Simulation summary

HSE06+D3 gives orthorhombic SrBi₂Nb₂O₉ (Cmc2₁) (remark: the highest of several in any direction) a νLO(Γ) of 928 cm^-1.

r²SCAN+rVV10 gives triclinic C₆H₁₀O₃N₂·H₂O (P1) a computed Eg of 4.7 eV.

DFT-r2SCAN predicts that tetragonal TbRu₂Si₂ (I4/mmm) has a 5d orbital population per Tb atom (occupied states) of 2.0, a normalized first moment of the occupied Tb 5d projected density of states about EF of -2.78 eV, a 4d orbital population per Ru atom (occupied states) of 7.5, a normalized first moment of the occupied Ru 4d projected density of states about EF of -2.48 eV, a 3p orbital population per Si atom (occupied states) of 2.7 and a normalized first moment of the occupied Si 3p projected density of states about EF of -3.54 eV.

DFT-r2SCAN gives trigonal Ba₃AlSn₂O₉ (P-3m1) a lightness (L*) of 34, an a* value of -2, a CIELAB b* of -7 and a chroma C* of 7.

DFT (LDA) gives monoclinic C₁₀H₄Br₂N₄S₄ (P2₁/c) a CBM effective mass of 1.70 m_0.

DFT-r2SCAN gives fluoralforsite (Ba₅(PO₄)₃F) a CBM effective mass of 0.53 m_0.

DFT-r2SCAN gives tetragonal Fr₃OsF₇ (P4/mbm) an E_VBM − E_VBM(opposite spin) of 0.61 eV and an onset of opposite-spin states above the bottom of the conduction band of 2.38 eV.

DFT-HSE06 predicts that Mg on Nd's site in NaNdTiO4 (P4/nmm) (remark: further charges may be stable; The perfect crystal gains by a distortion that a defect or a carrier set off in another calculation, so it is probably unstable at 0 K, and these numbers are for the undistorted form; 4f levels left out) has a (-/0) thermodynamic transition level above the valence band edge of 1.15 eV and a (-/0) thermodynamic transition level below the conduction band edge of 3.13 eV.